DFT results

Pb<sub>2</sub>S<sub>3</sub> [C2/c, No. 15] was studied in PBEsol, where its conventional cell volume equals 490.1 Å³ and its number of atoms in the cell equals 20.
In<sub>3</sub>Al<sub>3</sub>Se<sub>2</sub>Te<sub>4</sub> [Cm, No. 8] was studied in rev-vdW-DF2, where its volume of the conventional unit cell equals 767.6 Å³, its number of formula units Z equals 2 and its volume per atom equals 31.98 Å³.
Gd<sub>12</sub>Nb<sub>3</sub>PO<sub>28</sub> [C2/m, No. 12] was studied in r2SCAN, where its cell volume (Z = 2) equals 1170 Å³ and its volume per atom equals 13.29 Å³.
RhNiHg<sub>2</sub> [P4/mmm, No. 123] was studied in r2SCAN, where its unit cell volume (4 atoms) equals 64.10 Å³.
Within PET-OMat-S (machine-learned potential), In<sub>3</sub>Al<sub>2</sub>N<sub>2</sub>Sb<sub>3</sub> [Imm2, No. 44] is found to have a unit-cell volume (Z = 2) of 483.9 Å³ and a volume per atom of 24.19 Å³.
Within EAM (force field), Pt2Al [Pnma] (remark: doubtful: it relaxed to a cell whose proportions differ from the given one's by over 8%) is found to have a cell volume V of 180.3 Å³, a number of formula units Z of 4 and a volume per atom of 15.03 Å³.
La<sub>2</sub>CuZn<sub>3</sub> [Fmmm, No. 69] was studied in r2SCAN, where its unit cell volume equals 1061 Å³, its number of formula units Z equals 8 and its volume per atom equals 22.10 Å³.
Within r2SCAN+D3(BJ)-ATM, SbScSe2Te [Cm] is found to have a cell volume V of 562.4 Å³ and a number of atoms in the cell of 20.